Simulation summary

Crystal  Space group  System  Functional  Remark  Result
tetragonal TaCuAg2Te4  No. 111  -  SevenNet-l3i5 (machine-learned potential)  -  Hill-averaged shear modulus G_H 8.32 GPa; Hill Young's modulus E_H 21.14 GPa; single-crystal elastic constant C11 24.02 GPa; single-crystal elastic constant C12 9.90 GPa; single-crystal elastic constant C13 10.03 GPa; single-crystal elastic constant C33 30.51 GPa
tetragonal CoMo2  No. 140  -  SevenNet-0 (machine-learned potential)  -  Hill-averaged shear modulus G_H 37.00 GPa; Hill Young's modulus E_H 105.3 GPa; single-crystal elastic constant C11 308.4 GPa; single-crystal elastic constant C12 230.2 GPa; single-crystal elastic constant C13 186.6 GPa; single-crystal elastic constant C33 267.4 GPa
cubic Ir7Mn  No. 225  -  HSE06  not the ground state; doubtful  Hill-averaged shear modulus G_H 205.4 GPa; Hill Young's modulus E_H 512.7 GPa; single-crystal elastic constant C11 541.5 GPa; single-crystal elastic constant C12 238.2 GPa; single-crystal elastic constant C44 251.7 GPa; polycrystalline Poisson's ratio ν (Hill average) 0.248
trigonal ordered ZnS0.75Te0.25  No. 156  -  Stillinger-Weber (force field)  -  Hill-averaged shear modulus G_H 35.87 GPa; Hill Young's modulus E_H 96.80 GPa; single-crystal elastic constant C11 188.3 GPa; single-crystal elastic constant C12 97.05 GPa; single-crystal elastic constant C13 71.59 GPa; single-crystal elastic constant C33 131.5 GPa
monoclinic MoMg3O6  No. 12  -  PET-OMAD-S (machine-learned potential)  -  Hill-averaged shear modulus G_H 80.52 GPa; Hill Young's modulus E_H 202.1 GPa; polycrystalline Poisson's ratio ν (Hill average) 0.255; v_L (polycrystal) 7.674 km s⁻¹; transverse elastic wave velocity in the polycrystal 4.403 km s⁻¹; Θ_D (elastic) 663.1 K
cubic ordered Mg1.75Zn0.25Ge  No. 215  -  PET-OMAD-S (machine-learned potential)  -  Hill-averaged shear modulus G_H 32.33 GPa; Hill Young's modulus E_H 80.40 GPa; highest Γ-point phonon frequency of the simulation cell 305.9 1/cm; polycrystalline Poisson's ratio ν (Hill average) 0.244; v_L (polycrystal) 5.231 km s⁻¹; transverse elastic wave velocity in the polycrystal 3.046 km s⁻¹
tetragonal Ni8Ru  No. 139  -  MACE-MPA-0 (machine-learned potential)  -  Hill-averaged shear modulus G_H 97.89 GPa; Hill Young's modulus E_H 255.0 GPa; single-crystal elastic constant C11 369.3 GPa; single-crystal elastic constant C12 101.6 GPa; single-crystal elastic constant C13 173.9 GPa; single-crystal elastic constant C33 300.2 GPa
orthorhombic PtV4MnC2  No. 71  -  MACE-MPA-0 (machine-learned potential)  -  Hill-averaged shear modulus G_H 77.37 GPa; Hill Young's modulus E_H 210.3 GPa; highest Γ-point phonon frequency of the simulation cell 533.7 1/cm; polycrystalline Poisson's ratio ν (Hill average) 0.359; v_L (polycrystal) 6.314 km s⁻¹; transverse elastic wave velocity in the polycrystal 2.959 km s⁻¹
YTiNbIr2  I-4m2  -  PET-OMAD-S (machine-learned potential)  -  Hill-averaged shear modulus G_H 44.70 GPa; Hill Young's modulus E_H 122.6 GPa; single-crystal elastic constant C11 212.9 GPa; single-crystal elastic constant C12 137.2 GPa; single-crystal elastic constant C13 119.6 GPa; single-crystal elastic constant C33 250.1 GPa
cubic SnZr5N8  No. 216  -  PET-OMAD-S (machine-learned potential)  -  Hill-averaged shear modulus G_H 94.12 GPa; Hill Young's modulus E_H 243.8 GPa; single-crystal elastic constant C11 288.9 GPa; single-crystal elastic constant C12 153.5 GPa; single-crystal elastic constant C44 117.4 GPa; polycrystalline Poisson's ratio ν (Hill average) 0.295
trigonal CuNi2Co7  No. 156  -  EAM (force field)  -  Hill-averaged shear modulus G_H 67.48 GPa; Hill Young's modulus E_H 179.3 GPa; single-crystal elastic constant C11 270.0 GPa; single-crystal elastic constant C12 148.6 GPa; single-crystal elastic constant C13 103.7 GPa; single-crystal elastic constant C33 316.4 GPa
triclinic C12H4F4At2O2  No. 2  -  PET-MAD-S 1.6+D3(BJ) (machine-learned potential)  -  Hill-averaged shear modulus G_H 4.41 GPa; Hill Young's modulus E_H 11.85 GPa; polycrystalline Poisson's ratio ν (Hill average) 0.343
YPt3Ge  P4mm  -  MACE-MPA-0 (machine-learned potential)  -  Hill-averaged shear modulus G_H 44.61 GPa; Hill Young's modulus E_H 118.6 GPa; single-crystal elastic constant C11 162.5 GPa; single-crystal elastic constant C12 69.03 GPa; single-crystal elastic constant C13 93.79 GPa; single-crystal elastic constant C33 224.9 GPa
cubic ordered ZnTe0.75Se0.25  No. 215  -  PET-MAD-S 1.6 (machine-learned potential)  -  Hill-averaged shear modulus G_H 24.94 GPa; Hill Young's modulus E_H 64.04 GPa; highest Γ-point phonon frequency of the simulation cell 189.1 1/cm; ΔE_mix vs. F-43m ZnTe and F-43m ZnSe 15.32 meV/atom; polycrystalline Poisson's ratio ν (Hill average) 0.284; v_L (polycrystal) 3.856 km s⁻¹
hexagonal Al3CuSc3Si2  No. 189  -  MACE-MPA-0 (machine-learned potential)  -  Hill-averaged shear modulus G_H 65.03 GPa; Hill Young's modulus E_H 160.7 GPa; single-crystal elastic constant C11 165.9 GPa; single-crystal elastic constant C12 61.43 GPa; single-crystal elastic constant C13 67.83 GPa; single-crystal elastic constant C33 189.7 GPa
monoclinic TiSnBr6  No. 12  on the lattice of SnZrBr6  rev-vdW-DF2  -  Hill-averaged shear modulus G_H 7.84 GPa; Hill Young's modulus E_H 19.38 GPa; polycrystalline Poisson's ratio ν (Hill average) 0.236
rhombohedral Cu3Rh2  No. 166  -  PET-OMat-S (machine-learned potential)  -  Hill-averaged shear modulus G_H 80.06 GPa; Hill Young's modulus E_H 208.6 GPa; single-crystal elastic constant C11 320.4 GPa; single-crystal elastic constant C12 123.3 GPa; single-crystal elastic constant C13 102.9 GPa; single-crystal elastic constant C33 291.6 GPa
tetragonal HgAg2SbTe4  No. 121  -  PET-OMAD-S (machine-learned potential)  -  Hill-averaged shear modulus G_H 8.87 GPa; Hill Young's modulus E_H 24.81 GPa; single-crystal elastic constant C11 50.14 GPa; single-crystal elastic constant C12 36.05 GPa; single-crystal elastic constant C13 35.94 GPa; single-crystal elastic constant C33 47.21 GPa
orthorhombic Cu2AgCo  No. 25  -  EAM (force field)  -  Hill-averaged shear modulus G_H 26.36 GPa; Hill Young's modulus E_H 73.87 GPa; polycrystalline Poisson's ratio ν (Hill average) 0.401; v_L (polycrystal) 4.170 km s⁻¹; transverse elastic wave velocity in the polycrystal 1.695 km s⁻¹; Θ_D (elastic) 241.2 K
tetragonal Ga2NiCo2RhFe2  No. 115  -  SevenNet-l3i5 (machine-learned potential)  -  Hill-averaged shear modulus G_H 32.04 GPa; Hill Young's modulus E_H 91.01 GPa; single-crystal elastic constant C11 256.0 GPa; single-crystal elastic constant C12 122.3 GPa; single-crystal elastic constant C13 190.6 GPa; single-crystal elastic constant C33 206.9 GPa
SiSO  I212121  -  vdW-DF3-opt2  -  Hill-averaged shear modulus G_H 27.73 GPa; Hill Young's modulus E_H 65.83 GPa; polycrystalline Poisson's ratio ν (Hill average) 0.187; v_L (polycrystal) 5.561 km s⁻¹; transverse elastic wave velocity in the polycrystal 3.450 km s⁻¹; Θ_D (elastic) 431.4 K
orthorhombic Ga4P2AsSb  No. 25  -  GFN1-xTB (tight binding)  -  Hill-averaged shear modulus G_H 31.53 GPa; Hill Young's modulus E_H 81.02 GPa; polycrystalline Poisson's ratio ν (Hill average) 0.285; empirical Vickers hardness estimate 4.761 GPa; v_L (polycrystal) 4.778 km s⁻¹; transverse elastic wave velocity in the polycrystal 2.620 km s⁻¹
monoclinic Pt4Sr3BaTe4  No. 12  -  PBEsol  -  Hill-averaged shear modulus G_H 27.63 GPa; Hill Young's modulus E_H 72.86 GPa; highest Γ-point phonon frequency of the simulation cell 175.6 1/cm; ΔE_mix vs. P63/mmc BaPtTe and P63/mmc SrPtTe 3.780 meV/atom; polycrystalline Poisson's ratio ν (Hill average) 0.319; v_L (polycrystal) 3.419 km s⁻¹
tetragonal Ca2LiNSe  No. 123  -  PET-MAD-S 1.6+D3(BJ) (machine-learned potential)  -  Hill-averaged shear modulus G_H 54.07 GPa; Hill Young's modulus E_H 126.6 GPa; single-crystal elastic constant C11 154.7 GPa; single-crystal elastic constant C12 29.75 GPa; single-crystal elastic constant C13 23.31 GPa; single-crystal elastic constant C33 119.4 GPa
rhombohedral Cd5S2Se2Te  No. 160  -  PET-OMat-S+D3(BJ) (machine-learned potential)  -  Hill-averaged shear modulus G_H 13.71 GPa; Hill Young's modulus E_H 37.68 GPa; single-crystal elastic constant C11 70.06 GPa; single-crystal elastic constant C12 43.31 GPa; single-crystal elastic constant C13 35.89 GPa; single-crystal elastic constant C33 80.80 GPa
rhombohedral Al7P2As3Sb2  No. 160  -  PET-MAD-S 1.6+D3(BJ) (machine-learned potential)  -  Hill-averaged shear modulus G_H 36.99 GPa; Hill Young's modulus E_H 93.65 GPa; single-crystal elastic constant C11 120.2 GPa; single-crystal elastic constant C12 41.92 GPa; single-crystal elastic constant C13 34.46 GPa; single-crystal elastic constant C33 138.1 GPa
monoclinic Cd3CaF4Cl4  No. 6  -  rVV10  -  Hill-averaged shear modulus G_H 13.03 GPa; Hill Young's modulus E_H 34.27 GPa; highest Γ-point phonon frequency of the simulation cell 352.7 1/cm; ΔE_mix vs. R-3m CdFCl and R-3m CaFCl -3.826 meV/atom; polycrystalline Poisson's ratio ν (Hill average) 0.315
orthorhombic CrTi6Sb2  No. 38  -  MACE-MPA-0 (machine-learned potential)  doubtful: it relaxed to a cell whose proportions differ from the given one's by over 8%  Hill-averaged shear modulus G_H 46.94 GPa; Hill Young's modulus E_H 123.9 GPa; single-crystal elastic constant C11 177.1 GPa; single-crystal elastic constant C12 99.18 GPa; single-crystal elastic constant C13 92.27 GPa; single-crystal elastic constant C33 127.5 GPa
monoclinic CdAgCuSiSe2Te2  No. 5  -  PET-OMat-S (machine-learned potential)  -  Hill-averaged shear modulus G_H 17.42 GPa; Hill Young's modulus E_H 46.53 GPa; polycrystalline Poisson's ratio ν (Hill average) 0.336; v_L (polycrystal) 3.588 km s⁻¹; transverse elastic wave velocity in the polycrystal 1.784 km s⁻¹; Θ_D (elastic) 197.5 K
tetragonal Pb6ScCa  No. 123  -  PET-OMat-S (machine-learned potential)  -  Hill-averaged shear modulus G_H 11.93 GPa; Hill Young's modulus E_H 32.72 GPa; single-crystal elastic constant C11 57.98 GPa; single-crystal elastic constant C12 38.05 GPa; single-crystal elastic constant C13 34.22 GPa; single-crystal elastic constant C33 54.48 GPa
monoclinic MoZrMg2N4  No. 10  -  SevenNet-0 (machine-learned potential)  -  Hill-averaged shear modulus G_H 85.06 GPa; Hill Young's modulus E_H 222.2 GPa; polycrystalline Poisson's ratio ν (Hill average) 0.306; v_L (polycrystal) 7.368 km s⁻¹; transverse elastic wave velocity in the polycrystal 3.894 km s⁻¹; Θ_D (elastic) 586.4 K
tetragonal KCsH2Br4  No. 97  -  PET-MAD-S 1.6 (machine-learned potential)  -  Hill-averaged shear modulus G_H 5.38 GPa; Hill Young's modulus E_H 14.08 GPa; highest Γ-point phonon frequency of the simulation cell 817.7 1/cm; ΔE_mix vs. I4/mcm KHBr2 and I4/mcm CsHBr2 15.11 meV/atom; polycrystalline Poisson's ratio ν (Hill average) 0.310